At the r2SCAN+U+rVV10 shifted to the HSE06 gap level, NiTa$_2$F$_{12}$ (P$\bar{1}$, No. 2) shows a direct absorption edge (α = 1 μm⁻¹) of 6.47 eV, a computed absorption onset relative to the band gap of 0.12 eV, a direct absorption edge (α = 10 μm⁻¹) of 7.11 eV, a direct optical absorption coefficient α at λ = 589 nm of 0.00 per μm and a maximum theoretical PV efficiency for a 0.5-micrometer-thick absorber (direct absorption only) of 0.0 %. According to r2SCAN+rVV10 shifted to the HSE06 gap, C$_4$H$_{12}$AlLi (P2$_1$/c, No. 14) has a direct absorption edge (α = 1 μm⁻¹) of 5.90 eV, a computed absorption onset relative to the band gap of 0.04 eV, a direct absorption edge (α = 10 μm⁻¹) of 7.06 eV, a direct optical absorption coefficient α at λ = 589 nm of 0.00 per μm and a maximum theoretical PV efficiency for a 0.5-micrometer-thick absorber (direct absorption only) of 0.0 %. At the r2SCAN+U shifted to the HSE06 gap level, CaMgCo$_2$F$_8$ (Cmmm, No. 65) shows a direct absorption edge (α = 1 μm⁻¹) of 7.18 eV, a computed absorption onset relative to the band gap of 2.04 eV, a direct absorption edge (α = 10 μm⁻¹) of 7.49 eV, a direct optical absorption coefficient α at λ = 589 nm of 0.00 per μm and a maximum theoretical PV efficiency for a 0.5-micrometer-thick absorber (direct absorption only) of 0.0 %. At the r2SCAN shifted to the HSE06 gap level, Sr2AgO2F (R-3m) shows a direct absorption edge (α = 1 μm⁻¹) of 4.63 eV, a computed absorption onset relative to the band gap of 0.77 eV, a direct absorption edge (α = 10 μm⁻¹) of 4.67 eV, a direct optical absorption coefficient α at λ = 589 nm of 0.00 per μm and a maximum theoretical PV efficiency for a 0.5-micrometer-thick absorber (direct absorption only) of 0.0 %. At the r2SCAN shifted to the HSE06 gap level, monoclinic AlNbO$_4$ (C2/m, No. 12) shows a direct absorption edge (α = 1 μm⁻¹) of 4.94 eV, a computed absorption onset relative to the band gap of 0.26 eV, a direct absorption edge (α = 10 μm⁻¹) of 5.35 eV, a direct optical absorption coefficient α at λ = 589 nm of 0.00 per μm and a maximum theoretical PV efficiency for a 0.5-micrometer-thick absorber (direct absorption only) of 0.0 %. At the r2SCAN+rVV10 shifted to the HSE06 gap level, SiPF (R3m, No. 160) shows a direct absorption edge (α = 1 μm⁻¹) of 4.00 eV, a computed absorption onset relative to the band gap of 0.64 eV, a direct absorption edge (α = 10 μm⁻¹) of 4.51 eV, a direct optical absorption coefficient α at λ = 589 nm of 0.00 per μm and a maximum theoretical PV efficiency for a 0.5-micrometer-thick absorber (direct absorption only) of 0.2 %. According to r2SCAN shifted to the HSE06 gap, BaZnOS (Cmcm, No. 63) has a direct absorption edge (α = 1 μm⁻¹) of 4.04 eV, a computed absorption onset relative to the band gap of 0.63 eV, a direct absorption edge (α = 10 μm⁻¹) of 4.63 eV, a direct optical absorption coefficient α at λ = 589 nm of 0.00 per μm and a maximum theoretical PV efficiency for a 0.5-micrometer-thick absorber (direct absorption only) of 0.2 %. According to r2SCAN shifted to the HSE06 gap, La$_6$FeSn$_2$S$_{14}$ (P3, No. 143) has a direct absorption edge (α = 1 μm⁻¹) of 3.49 eV, a computed absorption onset relative to the band gap of 0.85 eV, a direct absorption edge (α = 10 μm⁻¹) of 4.29 eV, a direct optical absorption coefficient α at λ = 589 nm of 0.00 per μm and a maximum theoretical PV efficiency for a 0.5-micrometer-thick absorber (direct absorption only) of 1.3 %. At the r2SCAN+U+rVV10 shifted to the HSE06 gap level, RbCaCoBr$_5$ (C2/c, No. 15) shows a direct absorption edge (α = 1 μm⁻¹) of 4.41 eV, a computed absorption onset relative to the band gap of 0.02 eV, a direct absorption edge (α = 10 μm⁻¹) of 4.55 eV, a direct optical absorption coefficient α at λ = 589 nm of 0.00 per μm and a maximum theoretical PV efficiency for a 0.5-micrometer-thick absorber (direct absorption only) of 0.0 %. At the r2SCAN+rVV10 shifted to the HSE06 gap level, Rb$_2$KAmCl$_6$ (R$\bar{3}$m, No. 166) shows a direct absorption edge (α = 1 μm⁻¹) of 4.96 eV, a computed absorption onset relative to the band gap of 1.89 eV, a direct absorption edge (α = 10 μm⁻¹) of 6.71 eV, a direct optical absorption coefficient α at λ = 589 nm of 0.00 per μm and a maximum theoretical PV efficiency for a 0.5-micrometer-thick absorber (direct absorption only) of 0.5 %. According to r2SCAN+rVV10 shifted to the HSE06 gap, Ba$_2$PoI$_2$ (P$\bar{3}$m1, No. 164) has a direct absorption edge (α = 1 μm⁻¹) of 3.48 eV, a computed absorption onset relative to the band gap of 0.33 eV, a direct absorption edge (α = 10 μm⁻¹) of 3.60 eV, a direct optical absorption coefficient α at λ = 589 nm of 0.00 per μm and a maximum theoretical PV efficiency for a 0.5-micrometer-thick absorber (direct absorption only) of 1.2 %. At the r2SCAN shifted to the HSE06 gap level, KLuMo$_2$O$_8$ (P$\bar{3}$m1, No. 164) shows a direct absorption edge (α = 1 μm⁻¹) of 5.60 eV, a computed absorption onset relative to the band gap of 0.03 eV, a direct absorption edge (α = 10 μm⁻¹) of 5.67 eV, a direct optical absorption coefficient α at λ = 589 nm of 0.00 per μm and a maximum theoretical PV efficiency for a 0.5-micrometer-thick absorber (direct absorption only) of 0.0 %. At the r2SCAN shifted to the HSE06 gap level, columbite-type MgNb$_2$O$_6$ shows a direct absorption edge (α = 1 μm⁻¹) of 5.28 eV, a computed absorption onset relative to the band gap of 0.08 eV, a direct absorption edge (α = 10 μm⁻¹) of 5.38 eV, a direct optical absorption coefficient α at λ = 589 nm of 0.00 per μm and a maximum theoretical PV efficiency for a 0.5-micrometer-thick absorber (direct absorption only) of 0.0 %. At the r2SCAN shifted to the HSE06 gap level, anatase-type SnO$_2$ shows a direct absorption edge (α = 1 μm⁻¹) of 4.13 eV, a computed absorption onset relative to the band gap of 0.74 eV, a direct absorption edge (α = 10 μm⁻¹) of 4.77 eV, a direct optical absorption coefficient α at λ = 589 nm of 0.00 per μm and a maximum theoretical PV efficiency for a 0.5-micrometer-thick absorber (direct absorption only) of 0.0 %. At the r2SCAN+U shifted to the HSE06 gap level, NaZnVCl$_6$ (P$\bar{3}$1c, No. 163) shows a direct absorption edge (α = 1 μm⁻¹) of 2.93 eV, a computed absorption onset relative to the band gap of 0.10 eV, a direct absorption edge (α = 10 μm⁻¹) of 5.36 eV, a direct optical absorption coefficient α at λ = 589 nm of 0.00 per μm and a maximum theoretical PV efficiency for a 0.5-micrometer-thick absorber (direct absorption only) of 2.7 %. At the r2SCAN shifted to the HSE06 gap level, γ0-Li$_2$MgSiO$_4$ shows a direct absorption edge (α = 1 μm⁻¹) of 7.28 eV, a computed absorption onset relative to the band gap of 0.61 eV, a direct absorption edge (α = 10 μm⁻¹) of 7.80 eV, a direct optical absorption coefficient α at λ = 589 nm of 0.00 per μm and a maximum theoretical PV efficiency for a 0.5-micrometer-thick absorber (direct absorption only) of 0.0 %. At the r2SCAN shifted to the HSE06 gap level, AgAuF$_4$ (Fddd, No. 70) shows a direct absorption edge (α = 1 μm⁻¹) of 3.16 eV, a computed absorption onset relative to the band gap of 0.06 eV, a direct absorption edge (α = 10 μm⁻¹) of 3.30 eV, a direct optical absorption coefficient α at λ = 589 nm of 0.00 per μm and a maximum theoretical PV efficiency for a 0.5-micrometer-thick absorber (direct absorption only) of 3.1 %. At the r2SCAN+rVV10 shifted to the HSE06 gap level, TlPb$_2$PuBr$_8$ (P2/m, No. 10) shows a direct absorption edge (α = 1 μm⁻¹) of 3.32 eV, a computed absorption onset relative to the band gap of 0.52 eV, a direct absorption edge (α = 10 μm⁻¹) of 5.24 eV, a direct optical absorption coefficient α at λ = 589 nm of 0.00 per μm and a maximum theoretical PV efficiency for a 0.5-micrometer-thick absorber (direct absorption only) of 1.0 %. According to r2SCAN shifted to the HSE06 gap, Li$_4$NH (I4$_1$/a, No. 88) has a direct absorption edge (α = 1 μm⁻¹) of 3.42 eV, a computed absorption onset relative to the band gap of 0.41 eV, a direct absorption edge (α = 10 μm⁻¹) of 3.57 eV, a direct optical absorption coefficient α at λ = 589 nm of 0.00 per μm and a maximum theoretical PV efficiency for a 0.5-micrometer-thick absorber (direct absorption only) of 1.4 %. At the r2SCAN shifted to the HSE06 gap level, Tl2Zr(PO4)2 (P-3) shows a direct absorption edge (α = 1 μm⁻¹) of 5.30 eV, a computed absorption onset relative to the band gap of 0.04 eV, a direct absorption edge (α = 10 μm⁻¹) of 5.48 eV, a direct optical absorption coefficient α at λ = 589 nm of 0.00 per μm and a maximum theoretical PV efficiency for a 0.5-micrometer-thick absorber (direct absorption only) of 0.0 %. At the r2SCAN+U shifted to the HSE06 gap level, Li$_2$VF$_4$ (Imma, No. 74) shows a direct absorption edge (α = 1 μm⁻¹) of 5.72 eV, a computed absorption onset relative to the band gap of 1.25 eV, a direct absorption edge (α = 10 μm⁻¹) of 5.85 eV, a direct optical absorption coefficient α at λ = 589 nm of 0.00 per μm and a maximum theoretical PV efficiency for a 0.5-micrometer-thick absorber (direct absorption only) of 0.0 %. According to r2SCAN shifted to the HSE06 gap, stillwellite-type SrBAsO$_5$ has a direct absorption edge (α = 1 μm⁻¹) of 6.49 eV, a computed absorption onset relative to the band gap of 0.97 eV, a direct absorption edge (α = 10 μm⁻¹) of 7.25 eV, a direct optical absorption coefficient α at λ = 589 nm of 0.00 per μm and a maximum theoretical PV efficiency for a 0.5-micrometer-thick absorber (direct absorption only) of 0.0 %. According to r2SCAN shifted to the HSE06 gap, BaMgH4 (Cmcm) has a direct absorption edge (α = 1 μm⁻¹) of 3.64 eV, a computed absorption onset relative to the band gap of 0.36 eV, a direct absorption edge (α = 10 μm⁻¹) of 4.83 eV, a direct optical absorption coefficient α at λ = 589 nm of 0.00 per μm and a maximum theoretical PV efficiency for a 0.5-micrometer-thick absorber (direct absorption only) of 0.5 %. According to r2SCAN+rVV10 shifted to the HSE06 gap, C$_{13}$H$_{19}$NO$_3$ (P$\bar{1}$, No. 2) has a direct absorption edge (α = 1 μm⁻¹) of 4.20 eV, a computed absorption onset relative to the band gap of 0.06 eV, a direct absorption edge (α = 10 μm⁻¹) of 4.22 eV, a direct optical absorption coefficient α at λ = 589 nm of 0.00 per μm and a maximum theoretical PV efficiency for a 0.5-micrometer-thick absorber (direct absorption only) of 0.0 %. At the r2SCAN shifted to the HSE06 gap level, Rb$_2$U$_3$ZrO$_{12}$ (R$\bar{3}$m, No. 166) shows a direct absorption edge (α = 1 μm⁻¹) of 4.22 eV, a computed absorption onset relative to the band gap of 0.46 eV, a direct absorption edge (α = 10 μm⁻¹) of 4.57 eV, a direct optical absorption coefficient α at λ = 589 nm of 0.00 per μm and a maximum theoretical PV efficiency for a 0.5-micrometer-thick absorber (direct absorption only) of 0.0 %. At the r2SCAN+rVV10 shifted to the HSE06 gap level, Sr$_2$CdBr$_6$ (P$\bar{3}$, No. 147) shows a direct absorption edge (α = 1 μm⁻¹) of 4.08 eV, a computed absorption onset relative to the band gap of 0.19 eV, a direct absorption edge (α = 10 μm⁻¹) of 4.50 eV, a direct optical absorption coefficient α at λ = 589 nm of 0.00 per μm and a maximum theoretical PV efficiency for a 0.5-micrometer-thick absorber (direct absorption only) of 0.0 %. At the r2SCAN shifted to the HSE06 gap level, FrSr2IO6 (No. 146) shows a direct absorption edge (α = 1 μm⁻¹) of 4.78 eV, a computed absorption onset relative to the band gap of 0.55 eV, a direct absorption edge (α = 10 μm⁻¹) of 5.55 eV, a direct optical absorption coefficient α at λ = 589 nm of 0.00 per μm and a maximum theoretical PV efficiency for a 0.5-micrometer-thick absorber (direct absorption only) of 0.0 %. At the r2SCAN+rVV10 shifted to the HSE06 gap level, Sr$_6$N$_3$I$_2$Cl (P$\bar{3}$m1, No. 164) shows a direct absorption edge (α = 1 μm⁻¹) of 2.89 eV, a computed absorption onset relative to the band gap of 0.03 eV, a direct absorption edge (α = 10 μm⁻¹) of 3.62 eV, a direct optical absorption coefficient α at λ = 589 nm of 0.00 per μm and a maximum theoretical PV efficiency for a 0.5-micrometer-thick absorber (direct absorption only) of 5.8 %. At the r2SCAN shifted to the HSE06 gap level, KBe$_2$B$_3$O$_7$ (C2/c, No. 15) shows a direct absorption edge (α = 1 μm⁻¹) of 8.04 eV, a computed absorption onset relative to the band gap of 0.68 eV, a direct absorption edge (α = 10 μm⁻¹) of 8.70 eV, a direct optical absorption coefficient α at λ = 589 nm of 0.00 per μm and a maximum theoretical PV efficiency for a 0.5-micrometer-thick absorber (direct absorption only) of 0.0 %. At the r2SCAN shifted to the HSE06 gap level, AgSc(SeO4)2 (C2/m) shows a direct absorption edge (α = 1 μm⁻¹) of 4.35 eV, a computed absorption onset relative to the band gap of 0.38 eV, a direct absorption edge (α = 10 μm⁻¹) of 5.32 eV, a direct optical absorption coefficient α at λ = 589 nm of 0.00 per μm and a maximum theoretical PV efficiency for a 0.5-micrometer-thick absorber (direct absorption only) of 0.0 %. According to r2SCAN shifted to the HSE06 gap, Ba$_2$VO$_3$(PO$_4$) (Cm, No. 8) has a direct absorption edge (α = 1 μm⁻¹) of 5.06 eV, a computed absorption onset relative to the band gap of 0.13 eV, a direct absorption edge (α = 10 μm⁻¹) of 5.34 eV, a direct optical absorption coefficient α at λ = 589 nm of 0.00 per μm and a maximum theoretical PV efficiency for a 0.5-micrometer-thick absorber (direct absorption only) of 0.0 %. At the r2SCAN shifted to the HSE06 gap level, K$_3$B$_6$O$_{10}$Cl (R3m, No. 160) shows a direct absorption edge (α = 1 μm⁻¹) of 7.02 eV, a computed absorption onset relative to the band gap of 0.09 eV, a direct absorption edge (α = 10 μm⁻¹) of 7.99 eV, a direct optical absorption coefficient α at λ = 589 nm of 0.00 per μm and a maximum theoretical PV efficiency for a 0.5-micrometer-thick absorber (direct absorption only) of 0.0 %.